Computed values

r2SCAN, initial state alone gives SrY3Pt2As4 in R3m (element: As) a mean initial-state As 3d5/2 core-level binding energy of 39.74 eV and an initial-state ΔEB of As 3d5/2 (max − min over sites) of 2.13 eV.